According to DFT (r2SCAN), benitoite-type KCaP₃O₉ has an entropy of lattice vibrations at 50 K of 31 J/(mol K), an entropy of lattice vibrations at 100 K of 85 J/(mol K), an entropy of lattice vibrations at 200 K of 185 J/(mol K), an entropy of lattice vibrations at 298 K of 267 J/(mol K), an entropy of lattice vibrations at 600 K of 454 J/(mol K) and an entropy of lattice vibrations at 1000 K of 615 J/(mol K).
According to r2SCAN+rVV10, tetragonal CuCd₂GaTe₄ [#121] has an entropy of lattice vibrations at 50 K of 68.0 J/(mol K), an entropy of lattice vibrations at 100 K of 155.2 J/(mol K), an entropy of lattice vibrations at 200 K of 275.2 J/(mol K), an entropy of lattice vibrations at 298 K of 351.2 J/(mol K), an entropy of lattice vibrations at 600 K of 488.0 J/(mol K) and an entropy of lattice vibrations at 1000 K of 589.6 J/(mol K).